First-principles data

| compound | space group | system | method | remark | result |
|---|---|---|---|---|---|
| wurtzite gallium(III) nitride | No. 186 | Be–Mn defect pair (Be_{Ga}–Mn_{Ga}) | HSE | - | binding energy for Be_{Ga}[-] + Mn_{Ga}[2+] -> (Be_{Ga}-Mn_{Ga})[+] (positive = bound) 1.09 eV; binding energy for Be_{Ga}[-] + Mn_{Ga}[+] -> (Be_{Ga}-Mn_{Ga})[0] (positive = bound) 0.57 eV; binding energy for Be_{Ga}[-] + Mn_{Ga}[0] -> (Be_{Ga}-Mn_{Ga})[-] (positive = bound) 0.10 eV; binding energy for Be_{Ga}[-] + Mn_{Ga}[-] -> (Be_{Ga}-Mn_{Ga})[2-] (positive = bound) -0.44 eV |
| A-lanthanum(III) oxide | - | F–vacancy defect pair (F_{O}–V_{O}) | HSE | - | binding energy for F_{O}[+] + V_{O}[2+] -> (F_{O}-V_{O})[3+] (positive = bound) -0.42 eV; binding energy for F_{O}[+] + V_{O}[+] -> (F_{O}-V_{O})[2+] (positive = bound) -0.28 eV; binding energy for F_{O}[+] + V_{O}[0] -> (F_{O}-V_{O})[+] (positive = bound) -0.19 eV |
| β-trisilicon tetranitride | - | B–Mg defect pair (B_{Si}–Mg_{Si}) | HSE | the host may rearrange around B_Si–Mg_Si(+1) | binding energy for Fermi level at the valence band maximum (positive = bound) 1.13 eV |
| monoclinic hafnium dioxide | No. 14 | F–N defect pair (F_{O}–N_{O}) | HSE | F_O–N_O(+6) may not be converged; N_O(+5) may not be converged | binding energy for F_{O}[+] + N_{O}[5+] -> (F_{O}-N_{O})[6+] (positive = bound) -0.93 eV |